Simulation summary

Task: estimate the SCAN+rVV10 result for Ga3B3N4As2 in Amm2.
Answer: volume of the conventional unit cell 335.6 Å³ and number of atoms in the cell 24

Q: What does PET-MAD-S 1.6 (machine-learned potential) give for CdHgZnTe$_3$ in P3m1?
A: The cell volume V is 198.0 Å³, the number of formula units Z is 1 and the volume per atom is 33.01 Å³.

Q: What does HSE06+D3(BJ) give for Bi$_2$OTe$_2$ in C2/m?
A: The conventional cell volume is 539.0 Å³ and the number of formula units Z is 4.

Task: estimate the r²SCAN result for RuSi$_{53}$ in F$\bar{4}$3m.
Answer: unit-cell volume (Z = 4) 4346 Å³

Q: What does r2SCAN+D3(BJ) give for Au$_2$CdSnSe$_4$ in I$\bar{4}$2m?
A: The volume of the conventional unit cell (Z = 2) is 435.2 Å³.

Task: estimate the PET-OMAD-S (machine-learned potential) result for La$_2$Ag$_4$ZnIn$_3$ in Amm2.
Answer: unit cell volume 461.1 Å³, number of atoms in the cell 20 and volume per atom 23.05 Å³

Q: What does PBE give for SrSnP in P4/nmm?
A: The unit-cell volume (Z = 2) is 174.3 Å³ and the volume per atom is 29.05 Å³.

Q: What does r2SCAN+U give for NiPtGeO5 in P-1?
A: The unit cell volume is 356.5 Å³ and the number of atoms in the cell is 32.

Task: estimate the PET-MAD (a learned potential that was trained on r2SCAN), at its own relaxed structure and not DFT's result for cubic SrCl$_2$.
Answer: cell volume 341.3 Å³, number of formula units Z 4 and volume per atom 28.44 Å³

Q: What does rigid-ion Morse (force field) give for SnSiO$_4$ in Cmmm?
A: The volume of the unit cell is 121.0 Å³, the number of formula units Z is 2 and the volume per atom is 10.08 Å³.

Q: What does r2SCAN+U+rVV10 give for LiMn$_2$Cl$_4$ in P$\bar{3}$m1?
A: The unit-cell volume is 305.9 Å³, the number of formula units Z is 2 and the volume per atom is 21.85 Å³.

Task: estimate the PBEsol result for hexagonal GeO$_2$.
Answer: cell volume 122.7 Å³ and number of formula units Z 3